DFT results

| Formula | Space group | System | Theory | Remark | Result |
|---|---|---|---|---|---|
| MnPd | P4/mmm, no. 123 | under 6 GPa pressure | WC | not the ground state; doubtful: the average over energy may be far from the value at the Fermi level itself, and can even change the other way | DOS within ~0.2 eV of EF 0.459 states/eV per atom |
| SrRh2P2 | I4/mmm, no. 139 | - | r2SCAN | - | imaginary part of the interband dielectric function at 3 eV 9.6; imaginary part of the interband dielectric function at 5 eV 6.5 |
| Cs5PaS5 | C2 | - | r2SCAN+rVV10 | - | valence-band separation Ev1 − Ev2 0.26 eV |
| ZnSn4SeTe4 | I4mm, no. 107 | - | AM05 | - | DOS within ~0.2 eV of EF 0.158 states/eV per atom |
| Ba6PtAu | P-31c, no. 163 | - | r2SCAN | - | total magnetic moment per atom 0.06 Bohr magnetons per atom |
| perovskite LiNiH3 | - | - | r2SCAN | - | total magnetic moment per atom 0.00 Bohr magnetons per atom |
| AgPdAuF6 | P4_2nm, no. 102 | - | r2SCAN + SOC | The undoped crystal's own electrons and holes change the coefficient by 10 μV/K or more up to 10¹⁸ per cm³ at 300 K, up to 10²⁰ at 600 K and up to 10²¹ at 900 K, and the second set's often at heavier doping and lower temperature too. Those values, of which some even have their sign reversed, hang on the gap, and on giving electrons and holes the same relaxation time. r2SCAN usually makes a gap too narrow. HSE06 gives these bands a gap of 1.04 eV; The holes are so heavy that they may hop rather than move in bands, which the calculation assumes | intrinsic Seebeck coefficient along the a axis at 300 K -557 uV/K; intrinsic Seebeck coefficient along the a axis at 600 K -371 uV/K; intrinsic Seebeck coefficient along the a axis at 900 K -285 uV/K; c-axis Seebeck coefficient αc (undoped, T = 300 K) -303 uV/K; c-axis Seebeck coefficient αc (undoped, T = 600 K) 98 uV/K; c-axis Seebeck coefficient αc (undoped, T = 900 K) 181 uV/K |
| Pmc2_1 ScAlN2(100) [wurtzite (11-20)]/P6_3/mmc MgMoN2(0001) interface | - | - | r2SCAN+rVV10 with HSE06 band edges | - | VBM of ScAlN2 relative to MgMoN2 -1.67 eV; CBM of ScAlN2 relative to MgMoN2 1.26 eV |
| Gd8Sn3O8 | C2/m, no. 12 | - | r2SCAN | - | volume scaling exponent of the magnetic moment 0.02; B 90.7 GPa |
| BaSm2PtO5 | P4/mbm, no. 127 | Zr_Sm | r2SCAN with HSE06 band edges | - | zero-phonon line energy E_ZPL for capture of a hole by the defect with charge 0 2.62 eV; Franck–Condon shift for hole capture at charge 0 1.18 eV; ⟨ħω⟩ (h⁺ capture, initial q = 0) 66 meV; HR factor S, lower limit (h⁺ capture, charge state 0) 18.0; classical hole capture barrier (q = 0) 0.44 eV; vertical emission energy for radiative hole capture by the 0 state 1.44 eV |
| C18H36I20N4 | P-1, no. 2 | - | r2SCAN + SOC | - | electronic band gap at the r2SCAN+SOC level 0.95 eV |
| Mn2O(PO4) | C2/c, no. 15 | - | r2SCAN+U | - | modulus of elasticity in shear 63.9 GPa; Young's modulus 166 GPa; Poisson's ratio ν 0.30; theoretical density 3.97 g/cm³; B 131 GPa; universal anisotropy index (5G_V/GR + KV/KR − 6) 0.48 |
| Rb2Li2SnO4 | C2/m, no. 12 | - | MACE-MPA-0 (machine-learned potential) | - | isotropic shear modulus μ (Hill approximation) 34.44 GPa; E_VRH 87.83 GPa; Voigt-Reuss-Hill Poisson ratio ν_VRH 0.275; vL (polycrystal) 4.850 km s⁻¹; polycrystalline transverse sound velocity 2.701 km s⁻¹; Debye temperature from elastic constants 368.4 K |
| YMnGa2 | Cmcm, no. 63 | - | r2SCAN | - | distance between nearest gallium atoms 2.51 Å; NN Mn–Ga separation 2.66 Å; NN Y–Ga separation 2.99 Å |
| diamond cubic Si | Fd-3m | B on Si's site next to Zn on Si's site | r2SCAN | - | charge-state transition level (0/−) referenced to the VBM 0.11 eV; charge-state transition level (−/2−) referenced to the VBM 0.56 eV |
| Tl2MnCl2F2 | I4/mmm | - | r2SCAN+U+rVV10 | - | average manganese spin moment with its induced spin polarisation included 5 μ_B |
| LaY2LuO6 | P3m1, no. 156 | - | DD-r2SCANH | - | calculated band gap 6.44 eV |
| CuAu3Ga2Al2Te8 | P-4, no. 81 | - | a calculation of effective masses (r2SCAN on HSE06's structure, without spin-orbit coupling) | - | magnitude of the exchange splitting of the valence band edge 0.00 eV |
| Ag2ZnSnS4 (silver zinc tin sulfide) | I-42m, no. 121 | - | r2SCAN | - | Fröhlich binding energy for holes 25 meV; Fröhlich binding energy for electrons 11 meV |
| V3AlC | Cmcm, no. 63 | - | r2SCAN | - | total magnetic moment per atom 0.00 Bohr magnetons per atom |
| Fr2PdTe2 | Immm | - | r2SCAN+rVV10 | - | mean Bader charge on francium atoms 0.74 e; mean Bader charge on palladium atoms -0.22 e; mean Bader charge on tellurium atoms -0.63 e |
| C7H3NO4Pb | P21/c | (011) surface, ending in H (out of C2O2H3) over H (out of ONH), C, half a plane of C, PbO, ON (out of ONH), Pb, C2O2H2 (out of C2O2H3) and OH, from the bulk band edges | r2SCAN+rVV10 | - | valence band maximum below the vacuum level 6.17 eV |
| Ba2Sr8Pd | P-1, no. 2 | - | r2SCAN | - | mean Bader charge on barium atoms 0.25 e; mean Bader charge on strontium atoms 0.29 e; mean Bader charge on palladium atoms -2.83 e |
| Pm-3m LaPb3(110) on P21/c La2SiO5(100) | - | - | r2SCAN+rVV10 | this method failed a lab check: work of separation | interface separation energy 0.887 J m⁻² |